Compound & Symmetry & Method & Relative energy E$_{rel}$ (reference: R$\bar{3}$c structure) [meV atom⁻¹] \\
\hline
orthorhombic TeO$_{3}$ & #52 & PET-OMAD-S (machine-learned potential) & 2.93 \\